Calculated properties

Calculations on Sn6PdY2 (Cmmm, orthorhombic) with r2SCAN yield an E_above_hull of 0.0 meV per atom, an atomization energy per atom of 4.10 eV/atom, a DOS at the Fermi level of 0.31 per eV per atom, an unenhanced Sommerfeld coefficient γ of 6.66 mJ/(mol K²), a D_calc of 7.35 g/cc and a formation enthalpy with spin-orbit coupling of -0.551 eV/atom.

Calculations on NiAgF2 (R-3m, rhombohedral) with r²SCAN+U+rVV10 yield an E_above_hull of 293 meV per atom, a DOS at the Fermi level of 0.07 per eV per atom, an unenhanced Sommerfeld coefficient γ of 0.68 mJ/(mol K²) and a D_calc of 5.65 g/cc.

Calculations on MgWRh6 (P4/mmm) with r2SCAN yield an E_above_hull of 0.0 meV per atom, an atomization energy per atom of 5.59 eV/atom, a DOS at the Fermi level of 0.81 per eV per atom, an unenhanced Sommerfeld coefficient γ of 15.36 mJ/(mol K²), a D_calc of 12.14 g/cc and a formation enthalpy with spin-orbit coupling of -0.290 eV/atom.

Calculations on AgPdSr4 (C2/c, monoclinic) with r2SCAN yield an E_above_hull of 36 meV per atom, an atomization energy per atom of 2.66 eV/atom, a DOS at the Fermi level of 0.58 per eV per atom, an unenhanced Sommerfeld coefficient γ of 8.22 mJ/(mol K²) and a D_calc of 4.22 g/cc.

Calculations on Au3Pt2La2 (C2/m, monoclinic) with r2SCAN yield an E_above_hull of 55 meV per atom, an atomization energy per atom of 5.11 eV/atom, a DOS at the Fermi level of 0.38 per eV per atom, an unenhanced Sommerfeld coefficient γ of 6.30 mJ/(mol K²), a D_calc of 13.54 g/cc and a formation enthalpy with spin-orbit coupling of -0.872 eV/atom.

With r²SCAN+rVV10, we obtain for Ba5S4Br (Immm, orthorhombic) an E_above_hull of 11 meV per atom, an atomization energy per atom of 4.84 eV/atom, a DOS at the Fermi level of 0.25 per eV per atom, an unenhanced Sommerfeld coefficient γ of 5.9 mJ/(mol K²) and a D_calc of 4.52 g/cc.

With r2SCAN, we obtain for Nb5Ta2Ti (I4/mmm, tetragonal) an E_above_hull of 30 meV per atom, an atomization energy per atom of 6.57 eV/atom, a DOS at the Fermi level of 1.54 per eV per atom, an unenhanced Sommerfeld coefficient γ of 29.04 mJ/(mol K²), a D_calc of 10.11 g/cc and a formation enthalpy with spin-orbit coupling of 0.024 eV/atom.

With r2SCAN, we obtain for In3Pd2RhMg3 (P-62m, hexagonal) an E_above_hull of 35 meV per atom, an atomization energy per atom of 3.39 eV/atom, a DOS at the Fermi level of 0.37 per eV per atom, an unenhanced Sommerfeld coefficient γ of 7.92 mJ/(mol K²) and a D_calc of 7.32 g/cc.

With r²SCAN+U, we obtain for Mo5Sr4BaO15 (P4/mmm, tetragonal) an E_above_hull of 29 meV per atom, a DOS at the Fermi level of 0.12 per eV per atom, an unenhanced Sommerfeld coefficient γ of 7.2 mJ/(mol K²) and a D_calc of 6.15 g/cc.

With r2SCAN, we obtain for Pd5Zr (Cmmm, orthorhombic) an E_above_hull of 0.0 meV per atom, an atomization energy per atom of 4.98 eV/atom, a DOS at the Fermi level of 0.30 per eV per atom, an unenhanced Sommerfeld coefficient γ of 4.20 mJ/(mol K²) and a D_calc of 10.99 g/cc.

With r2SCAN, we obtain for Zr3Hf2MgN6 (C2/m, monoclinic) an E_above_hull of 25 meV per atom, an atomization energy per atom of 6.86 eV/atom, a DOS at the Fermi level of 0.25 per eV per atom, an unenhanced Sommerfeld coefficient γ of 7.0 mJ/(mol K²), a D_calc of 8.79 g/cc and a formation enthalpy with spin-orbit coupling of -1.842 eV/atom.

With r2SCAN, we obtain for FrAu3 (C2/m) an E_above_hull of 0.0 meV per atom, a DOS at the Fermi level of 0.31 per eV per atom, an unenhanced Sommerfeld coefficient γ of 2.96 mJ/(mol K²), a D_calc of 10.57 g/cc and a formation enthalpy with spin-orbit coupling of -0.240 eV/atom.

With r2SCAN, we obtain for Na3AmTa4O12 (Amm2) an E_above_hull of 0.0 meV per atom, an atomization energy per atom of 6.51 eV/atom, a DOS at the Fermi level of 0.16 per eV per atom, an unenhanced Sommerfeld coefficient γ of 7.8 mJ/(mol K²), a D_calc of 8.39 g/cc and a formation enthalpy with spin-orbit coupling of -2.930 eV/atom.

Calculations on Ir7Mo (Fm-3m, cubic) with r2SCAN yield an E_above_hull of 38 meV per atom, an atomization energy per atom of 7.08 eV/atom, a DOS at the Fermi level of 0.72 per eV per atom, an unenhanced Sommerfeld coefficient γ of 13.52 mJ/(mol K²), a D_calc of 20.91 g/cc and a formation enthalpy with spin-orbit coupling of -0.140 eV/atom.

Calculations on TaTiSi (P-62m, hexagonal) with r2SCAN yield an E_above_hull of 24 meV per atom, an atomization energy per atom of 6.43 eV/atom, a DOS at the Fermi level of 0.59 per eV per atom, an unenhanced Sommerfeld coefficient γ of 4.17 mJ/(mol K²), a D_calc of 9.09 g/cc and a formation enthalpy with spin-orbit coupling of -0.654 eV/atom.

Calculations on AuWTa2 (Cmmm, orthorhombic) with r2SCAN yield an E_above_hull of 95 meV per atom, an atomization energy per atom of 6.88 eV/atom, a DOS at the Fermi level of 0.51 per eV per atom, an unenhanced Sommerfeld coefficient γ of 4.76 mJ/(mol K²), a D_calc of 18.03 g/cc and a formation enthalpy with spin-orbit coupling of -0.073 eV/atom.

With r2SCAN, we obtain for Sr2PdCuAl4 (Amm2) an E_above_hull of 1 meV per atom, an atomization energy per atom of 3.74 eV/atom, a DOS at the Fermi level of 0.44 per eV per atom, an unenhanced Sommerfeld coefficient γ of 8.24 mJ/(mol K²) and a D_calc of 4.26 g/cc.

With r2SCAN, we obtain for PtCa4Ge3 (Pmm2, orthorhombic) an E_above_hull of 54 meV per atom, an atomization energy per atom of 4.00 eV/atom, a DOS at the Fermi level of 0.54 per eV per atom, an unenhanced Sommerfeld coefficient γ of 10.16 mJ/(mol K²), a D_calc of 4.83 g/cc and a formation enthalpy with spin-orbit coupling of -0.792 eV/atom.

Calculations on InNi4CuSe8 (F-43m, cubic) with r2SCAN yield an E_above_hull of 51 meV per atom, an atomization energy per atom of 3.59 eV/atom, a DOS at the Fermi level of 0.36 per eV per atom, an unenhanced Sommerfeld coefficient γ of 11.8 mJ/(mol K²) and a D_calc of 6.23 g/cc.

Calculations on Al2CoSc (Cmcm, orthorhombic) with r2SCAN yield an E_above_hull of 29 meV per atom, an atomization energy per atom of 4.49 eV/atom, a DOS at the Fermi level of 0.68 per eV per atom, an unenhanced Sommerfeld coefficient γ of 6.44 mJ/(mol K²) and a D_calc of 4.17 g/cc.

With r2SCAN, we obtain for Pt3Cs2O8 (C2/m, monoclinic) an E_above_hull of 0.0 meV per atom, an atomization energy per atom of 4.05 eV/atom, a DOS at the Fermi level of 0.10 per eV per atom, an unenhanced Sommerfeld coefficient γ of 3.0 mJ/(mol K²), a D_calc of 7.24 g/cc and a formation enthalpy with spin-orbit coupling of -0.911 eV/atom.

With r2SCAN, we obtain for Sr2Ni4Ga3Sn (P-4m2) an E_above_hull of 118 meV per atom, an atomization energy per atom of 3.78 eV/atom, a DOS at the Fermi level of 0.56 per eV per atom, an unenhanced Sommerfeld coefficient γ of 13.1 mJ/(mol K²), a D_calc of 6.68 g/cc and a formation enthalpy with spin-orbit coupling of -0.378 eV/atom.

With r²SCAN+rVV10, we obtain for Sn2ZnAs3 (Cc, monoclinic) an E_above_hull of 111 meV per atom, an atomization energy per atom of 3.05 eV/atom, a DOS at the Fermi level of 0.34 per eV per atom, an unenhanced Sommerfeld coefficient γ of 4.80 mJ/(mol K²), a D_calc of 5.44 g/cc and a formation enthalpy with spin-orbit coupling of -0.084 eV/atom.

Calculations on In11Ni6La5 (Cmmm, orthorhombic) with r2SCAN yield an E_above_hull of 0.0 meV per atom, an atomization energy per atom of 3.88 eV/atom, a DOS at the Fermi level of 0.33 per eV per atom, an unenhanced Sommerfeld coefficient γ of 17.4 mJ/(mol K²) and a D_calc of 7.94 g/cc.

With r2SCAN, we obtain for D1a Ni4W an E_above_hull of 0.0 meV per atom, an atomization energy per atom of 5.38 eV/atom, a DOS at the Fermi level of 0.87 per eV per atom, an unenhanced Sommerfeld coefficient γ of 10.25 mJ/(mol K²), a D_calc of 12.24 g/cc and a formation enthalpy with spin-orbit coupling of -0.057 eV/atom.

Calculations on Rh3CoLa2As4 (P-4m2, tetragonal) with r2SCAN yield an E_above_hull of 33 meV per atom, an atomization energy per atom of 5.02 eV/atom, a DOS at the Fermi level of 0.42 per eV per atom, an unenhanced Sommerfeld coefficient γ of 9.9 mJ/(mol K²) and a D_calc of 8.52 g/cc.

Calculations on MnBi3Ag3Se8 (R-3m, rhombohedral) with r²SCAN+rVV10 yield an E_above_hull of 45 meV per atom, an atomization energy per atom of 3.17 eV/atom, a DOS at the Fermi level of 0.35 per eV per atom, an unenhanced Sommerfeld coefficient γ of 12.3 mJ/(mol K²), a D_calc of 7.29 g/cc and a formation enthalpy with spin-orbit coupling of -0.309 eV/atom.

Calculations on BiSnIn (F-43m, cubic) with r²SCAN+rVV10 yield an E_above_hull of 178 meV per atom, an atomization energy per atom of 2.73 eV/atom, a DOS at the Fermi level of 0.37 per eV per atom, an unenhanced Sommerfeld coefficient γ of 2.61 mJ/(mol K²), a D_calc of 7.43 g/cc and a formation enthalpy with spin-orbit coupling of 0.140 eV/atom.

With r2SCAN, we obtain for Pt4Pd3Zr2 (C2/m, monoclinic) an E_above_hull of 72 meV per atom, an atomization energy per atom of 6.02 eV/atom, a DOS at the Fermi level of 0.54 per eV per atom, an unenhanced Sommerfeld coefficient γ of 11.43 mJ/(mol K²), a D_calc of 14.63 g/cc and a formation enthalpy with spin-orbit coupling of -0.841 eV/atom.

Calculations on Ru2Zr3Mg (P4/mmm, tetragonal) with r2SCAN yield an E_above_hull of 63 meV per atom, an atomization energy per atom of 5.65 eV/atom, a DOS at the Fermi level of 0.27 per eV per atom, an unenhanced Sommerfeld coefficient γ of 3.84 mJ/(mol K²) and a D_calc of 7.42 g/cc.

Calculations on CoSr2Ge2 (C2/m, monoclinic) with r2SCAN yield an E_above_hull of 153 meV per atom, an atomization energy per atom of 3.64 eV/atom, a DOS at the Fermi level of 0.31 per eV per atom, an unenhanced Sommerfeld coefficient γ of 3.60 mJ/(mol K²) and a D_calc of 5.14 g/cc.

With r2SCAN, we obtain for ZnPdNiLa (R3m, rhombohedral) an E_above_hull of 48 meV per atom, an atomization energy per atom of 4.08 eV/atom, a DOS at the Fermi level of 0.49 per eV per atom, an unenhanced Sommerfeld coefficient γ of 4.60 mJ/(mol K²) and a D_calc of 7.95 g/cc.